Calculated properties

[r2SCAN] rubidium silver gallium fluoride Rb₂AgGaF₆ in Fm-3m: energy above the hull (EAH) = 0.0 meV atom⁻¹, atomization energy per atom = 3.94 eV/atom, mass per unit volume = 4.82 g/cm^3
[r²SCAN+rVV10] La6RuBr10 in P-1: energy above the hull (EAH) = 5 meV atom⁻¹, atomization energy per atom = 4.66 eV/atom, mass per unit volume = 5.14 g/cm^3
[r²SCAN+rVV10] GdGePO in R-3m: energy above the hull (EAH) = 68 meV atom⁻¹, atomization energy per atom = 5.53 eV/atom, mass per unit volume = 6.04 g/cm^3
[r²SCAN+U] Pu₂Br₃Cl in C2/m: energy above the hull (EAH) = 0.0 meV atom⁻¹, mass per unit volume = 6.23 g/cm^3
[r2SCAN] NdC₆N₉ in Cmcm (remark: 4f levels left out): energy above the hull (EAH) = 279 meV atom⁻¹, mass per unit volume = 2.43 g/cm^3
[r2SCAN] EuAl2O(BO3)2 in R32: energy above the hull (EAH) = 27 meV atom⁻¹, atomization energy per atom = 6.50 eV/atom, mass per unit volume = 3.38 g/cm^3
[r²SCAN+rVV10] rubidium cerium terbium sulfide Rb₄CeTb₃S₈ in R-3m: energy above the hull (EAH) = 4 meV atom⁻¹, mass per unit volume = 4.55 g/cm^3, total magnetization excluding the 4f moments of terbium = 1 μB per formula unit
[r²SCAN+U+rVV10] Cr₃SBr₄Cl₃ in P3m1: energy above the hull (EAH) = 30 meV atom⁻¹, mass per unit volume = 3.96 g/cm^3
[r²SCAN+rVV10] strontium erbium selenide SrEr₂Se₄ in Pnma (remark: 4f levels left out): energy above the hull (EAH) = 0.0 meV atom⁻¹, mass per unit volume = 6.53 g/cm^3 [observed: density 6.44 g/cm³ (CaFe2O4 type, X-ray density)]
[r²SCAN+rVV10] yttrium indium bromide YInBr₆ in C2: energy above the hull (EAH) = 12 meV atom⁻¹, atomization energy per atom = 3.54 eV/atom, mass per unit volume = 4.35 g/cm^3
[r²SCAN+rVV10] KNpS2 in R-3m: energy above the hull (EAH) = 0.0 meV atom⁻¹, atomization energy per atom = 4.94 eV/atom, mass per unit volume = 5.22 g/cm^3, formation energy E_f calculated with spin–orbit coupling (SOC) = -1.895 eV/atom
[r²SCAN+rVV10] barium lanthanum silver selenide BaLaAgSe₃ in Pnma: energy above the hull (EAH) = 26 meV atom⁻¹, atomization energy per atom = 4.79 eV/atom, mass per unit volume = 6.19 g/cm^3
[r²SCAN+rVV10] rubidium potassium gallium chloride RbKGa₂Cl₈ in R-3: energy above the hull (EAH) = 6 meV atom⁻¹, atomization energy per atom = 3.32 eV/atom, mass per unit volume = 2.62 g/cm^3
[r2SCAN] rubidium uranium hafnium oxide Rb₂U₃HfO₁₂ in R-3m: energy above the hull (EAH) = 40 meV atom⁻¹, atomization energy per atom = 6.43 eV/atom, mass per unit volume = 6.26 g/cm^3, formation energy E_f calculated with spin–orbit coupling (SOC) = -3.230 eV/atom
[r2SCAN] Li₆Zn₃B₄O₁₂ in P-1: energy above the hull (EAH) = 0.0 meV atom⁻¹, atomization energy per atom = 5.22 eV/atom, mass per unit volume = 3.16 g/cm^3
[r2SCAN] RaAl2O4 in P6322: energy above the hull (EAH) = 0.0 meV atom⁻¹, atomization energy per atom = 6.15 eV/atom, mass per unit volume = 5.28 g/cm^3, formation energy E_f calculated with spin–orbit coupling (SOC) = -3.289 eV/atom
[r²SCAN+rVV10] C₄H₆FN₃Zn in I-42d: energy above the hull (EAH) = 111 meV atom⁻¹, atomization energy per atom = 4.51 eV/atom, mass per unit volume = 2.09 g/cm^3
[r2SCAN] PuO2 in Fm-3m: energy above the hull (EAH) = 0.0 meV atom⁻¹, atomization energy per atom = 6.55 eV/atom, mass per unit volume = 11.62 g/cm^3, formation energy E_f calculated with spin–orbit coupling (SOC) = -3.598 eV/atom [observed: cohesive energy 6.59 eV per atom (cubic, atomization enthalpy at 298 K, thermochemical cycle), density 11.46 g/cm³ (298 K), formation enthalpy -1060 kJ/mol (298.15 K)]
[r2SCAN] bismuth rhodium fluoride BiRhF₆ in R-3: energy above the hull (EAH) = 53 meV atom⁻¹, atomization energy per atom = 3.78 eV/atom, mass per unit volume = 6.00 g/cm^3, formation energy E_f calculated with spin–orbit coupling (SOC) = -2.087 eV/atom
[r²SCAN+U] lithium vanadium fluoride Li₂VF₅ in C2/c: energy above the hull (EAH) = 2 meV atom⁻¹, mass per unit volume = 3.18 g/cm^3
[r²SCAN+rVV10] KYSnBr6 in P-31c: energy above the hull (EAH) = 26 meV atom⁻¹, atomization energy per atom = 3.62 eV/atom, mass per unit volume = 3.71 g/cm^3, formation energy E_f calculated with spin–orbit coupling (SOC) = -1.656 eV/atom
[r²SCAN+U+rVV10] rubidium copper bromide Rb₂CuBr₄ in P4/mmm: energy above the hull (EAH) = 19 meV atom⁻¹, mass per unit volume = 3.65 g/cm^3
[r2SCAN] lead aluminum oxide PbAl₂O₅ in Cmcm: energy above the hull (EAH) = 121 meV atom⁻¹, atomization energy per atom = 5.33 eV/atom, mass per unit volume = 6.11 g/cm^3, formation energy E_f calculated with spin–orbit coupling (SOC) = -2.279 eV/atom
[r2SCAN] Am₆TeO₁₂ in R-3: energy above the hull (EAH) = 35 meV atom⁻¹, atomization energy per atom = 5.53 eV/atom, mass per unit volume = 10.45 g/cm^3, formation energy E_f calculated with spin–orbit coupling (SOC) = -2.937 eV/atom
[r2SCAN] lithium samarium dysprosium selenide Li₃SmDy₂Se₆ in C2/m (remark: 4f levels left out): energy above the hull (EAH) = 1 meV atom⁻¹, mass per unit volume = 5.72 g/cm^3
[r2SCAN] Ce4NpO10 in I4/mmm: energy above the hull (EAH) = 1 meV atom⁻¹, atomization energy per atom = 6.96 eV/atom, mass per unit volume = 7.93 g/cm^3, formation energy E_f calculated with spin–orbit coupling (SOC) = -3.720 eV/atom
[r2SCAN] bismuth gold sulfide BiAu₅S₄ in P-1: energy above the hull (EAH) = 98 meV atom⁻¹, atomization energy per atom = 3.21 eV/atom, mass per unit volume = 9.31 g/cm^3, formation energy E_f calculated with spin–orbit coupling (SOC) = -0.054 eV/atom
[r²SCAN+U] manganese niobium vanadium oxide Mn₂NbV₃O₁₂ in C2/m: energy above the hull (EAH) = 18 meV atom⁻¹, mass per unit volume = 4.34 g/cm^3
[r2SCAN] lithium silver oxide LiAg₃O₂ in Ibam: energy above the hull (EAH) = 0.0 meV atom⁻¹, atomization energy per atom = 3.31 eV/atom, mass per unit volume = 7.18 g/cm^3 [observed: density 7.04 g/cm³]
[r²SCAN+rVV10] CsAgTiCl6 in P312: energy above the hull (EAH) = 78 meV atom⁻¹, atomization energy per atom = 3.58 eV/atom, mass per unit volume = 2.88 g/cm^3
[r2SCAN] GaBaAsO in P6₃mc: energy above the hull (EAH) = 0.0 meV atom⁻¹, atomization energy per atom = 4.41 eV/atom, mass per unit volume = 5.37 g/cm^3
[r²SCAN+rVV10] Cs₃ClF₂ in P-3m1: energy above the hull (EAH) = 32 meV atom⁻¹, atomization energy per atom = 3.60 eV/atom, mass per unit volume = 4.29 g/cm^3